orthorhombic CuGaW2 [Pmmm, No. 47]
functional: PBEsol
min. optical phonon freq. at Γ (imag. as negative): -52.91 cm⁻¹

tetragonal O5PdSr4 [I4/m, No. 87], spin-unpolarized
functional: r²SCAN
V/N: 15.8 A^3/atom